Task: estimate the r²SCAN+U result for CoFe$_{3}$Al$_{2}$O$_{8}$ (P222$_{1}$).
Answer: cell volume V (28 atoms) 281.4 Å³ and volume per atom 10.05 Å³

Task: estimate the PBE result for Y(AsF6)F2 (P2/m).
Answer: cell volume V (20 atoms) 408.0 Å³

Q: What does SevenNet-l3i5 (machine-learned potential) give for InGa$_{4}$N$_{3}$Sb$_{2}$ (R3m)?
A: The cell volume V (hexagonal axes) is 540.2 Å³, the number of formula units Z is 3 and the volume per atom is 18.01 Å³.

Task: estimate the rVV10 result for CaAgSeBr (R$\bar{3}$m).
Answer: cell volume V (hexagonal axes, Z = 6) 649.4 Å³

Task: estimate the PBEsol result for Sc$_{2}$Nb$_{2}$Al$_{3}$GaSb$_{4}$ (Cm).
Answer: cell volume V 463.4 Å³ and number of formula units Z 2

Q: What does PBEsol give for calcium subnitride (R$\bar{3}$m)?
A: The cell volume V (hexagonal axes) is 208.7 Å³ and the number of atoms in the cell is 9.

Task: estimate the revPBE+D3 result for Re3B (Cmcm).
Answer: cell volume V 194.6 Å³ and number of atoms in the cell 16

Q: What does r²SCAN give for Th2SeS (R-3m)?
A: The cell volume V (hexagonal axes, 12 atoms) is 298.1 Å³.

Task: estimate the r²SCAN result for Sc$_{2}$Mo$_{4}$Al$_{3}$C$_{3}$ i-MAX phase.
Answer: cell volume V (48 atoms) 680.6 Å³

Q: What does HSEsol give for silver aluminum ditelluride (I$\bar{4}$2d)?
A: The cell volume V (16 atoms) is 477.0 Å³ and the volume per atom is 29.81 Å³.

Task: estimate the r²SCAN result for Cd$_{2}$P$_{3}$Cl (C2/c).
Answer: cell volume V (24 atoms) 542.9 Å³

Task: estimate the PET-OMAD-S (machine-learned potential) result for TiSiC (I-4m2).
Answer: cell volume V 137.5 Å³ and number of formula units Z 4